Calculated properties

| compound | symmetry | system | theory | result |
|---|---|---|---|---|
| SrMnPoO6 | P312, No. 149 | - | r2SCAN shifted to the HSE06 gap | RI at 589 nm (polarization ⊥ c) 2.31; n_c(589 nm) 2.05 |
| zircon-type lutetium orthovanadate | - | +1% strain along [110], no Poisson relaxation | r²SCAN | average electron effective mass 1.19 m_0 |
| ScZnAl | Immm | - | r²SCAN | volume magnetization μ_0M 0.034 T; spin polarization ratio at the Fermi level -10 % |
| Sr2CaZn3 | P4/mmm, No. 123 | - | r²SCAN | crystal density 4.127 g/cm^3; average nearest-neighbor distance 3.251 Å; unit-cell edge length a 3.813 Å; unit cell dimension c 11.39 Å; first-shell ⟨d⟩ at the Zn site 3.456 Å |